SiZrCN in R3m by LDA => electronic density of states near the Fermi level (within about 0.2 eV) 0.288 states/eV per atom, avg. Fermi velocity v$_{F}$ 5.893 10⁵ m/s
Li$_{8}$Ag in I4/mmm by HSE12s => electronic density of states near the Fermi level (within about 0.2 eV) 0.402 states/eV per atom
BaAgZn$_{6}$ in P4/mmm by MS2 => electronic density of states near the Fermi level (within about 0.2 eV) 0.492 states/eV per atom
Ti$_{6}$In$_{2}$N in P-3m1, (10-10) slab, 5.1 Å slab by HSE12s => electronic density of states near the Fermi level (within about 0.2 eV) 0.930 states/eV per atom
HfTiNbGa in P4mm by WC => electronic density of states near the Fermi level (within about 0.2 eV) 1.020 states/eV per atom, avg. Fermi velocity v$_{F}$ 3.373 10⁵ m/s
Nb8Sn in I4/mmm, (110) surface, 13.9 Å film by MS-B86bl => electronic density of states near the Fermi level (within about 0.2 eV) 1.196 states/eV per atom
PdTl6 in P4/mmm by LDA+SOC => electronic density of states near the Fermi level (within about 0.2 eV) 0.485 states/eV per atom
CoSn$_{2}$ in Fm-3m, biaxially strained by +1% in the (001) plane, cell otherwise fixed by HSE06 => electronic density of states near the Fermi level (within about 0.2 eV) 0.426 states/eV per atom, avg. Fermi velocity v$_{F}$ 7.764 10⁵ m/s, strain-induced change in total energy 2.767 meV per atom, average in-plane stress (σ$_{xx}$ + σ$_{yy}$)/2 (tensile > 0) 2.296 GPa
Co$_{4}$CuAl$_{5}$ in P4/mmm by PBEsol+SOC => electronic density of states near the Fermi level (within about 0.2 eV) 0.412 states/eV per atom
Ti2IrPtNi2Tl2 in P-4m2 by SOGGA => electronic density of states near the Fermi level (within about 0.2 eV) 0.896 states/eV per atom
V4CrS4 in I4/m by GGA-PBEsol => electronic density of states near the Fermi level (within about 0.2 eV) 0.654 states/eV per atom
Y$_{3}$Ru$_{2}$Au in P4/mmm by HISS => electronic density of states near the Fermi level (within about 0.2 eV) 0.372 states/eV per atom